Calculated properties

DFT (r2SCAN) gives Fe₂Ir in Cmcm, orthorhombic (remark: not the ground state; doubtful) a total spin moment of 5.55 μB per formula unit.
r²SCAN+rVV10 gives Mg2ScTaO6 in R32 a total spin moment of 0.00 μB per formula unit.
DFT (r2SCAN) gives HfTa₆Fe₈Sb₇ in R3, rhombohedral a total spin moment of 0.00 μB per formula unit.
DFT (r2SCAN) predicts that TaW4 in R-3m has a total spin moment of 0.00 μB per formula unit.
DFT (r2SCAN) predicts that BaSBr in Immm, orthorhombic has a total spin moment of 0.00 μB per formula unit.
optB86b-vdW gives W18O49 in P2/m a total spin moment of 0.00 μB per formula unit.
DFT (r2SCAN) gives K₂Cr₃S₆ in C2/m, monoclinic (remark: the magnetic order is undecided) a total spin moment of 8.00 μB per formula unit.
SOGGA predicts that CrPt in P4/mmm, tetragonal has a total spin moment of 0.00 μB per formula unit.
DFT (r2SCAN) predicts that Mg₂Cu in P6₂22, hexagonal has a total spin moment of 0.00 μB per formula unit.
DFT (r2SCAN) predicts that CaTi₅Pd₂ in P4/mmm, tetragonal has a total spin moment of 0.00 μB per formula unit.
DFT-PBEsol predicts that Zr₂H₃ in Ia-3d, cubic has a total spin moment of 0.00 μB per formula unit.
rev-vdW-DF2 predicts that ZnSbAs in R3m, rhombohedral has a total spin moment of 0.00 μB per formula unit.
r²SCAN+rVV10 gives BaCoRuP2 in I-4m2 a total spin moment of 0.00 μB per formula unit.
DFT-PBE predicts that CaY3Au4 in Im-3m has a total spin moment of 0.00 μB per formula unit.
DFT (r2SCAN) gives TmIr₃B₂ in P6/mmm, hexagonal (remark: 4f moments left out) a total spin moment of 0.00 μB per formula unit.
DFT (r2SCAN) predicts that FeTaO4 in P2/c has a total spin moment of 0.00 μB per formula unit.
DFT-PBEsol gives LiMgTl₂ in Fm-3m, cubic a total spin moment of 0.00 μB per formula unit.
DFT (r2SCAN) predicts that BaSr4O5 in C2/m has a total spin moment of 0.00 μB per formula unit.
DFT-PBEsol predicts that CsGa2SnGe3Te2 in Amm2 has a total spin moment of 0.00 μB per formula unit.
DFT (r2SCAN) gives CaFeSi₂O₆ hedenbergite (remark: other calculations of this phase find no net moment) a total spin moment of 4.0 μB per formula unit.
rev-vdW-DF2 gives MoReS4 in P-6m2 a total spin moment of 0.39 μB per formula unit.
r²SCAN+rVV10 predicts that PbS in Cmcm has a total spin moment of 0.00 μB per formula unit.
DFT (r2SCAN) gives Li₃MoO₄ in P-1, triclinic a total spin moment of 0.00 μB per formula unit.
DFT-PBE gives YPd2In in Fm-3m a total spin moment of 0.00 μB per formula unit.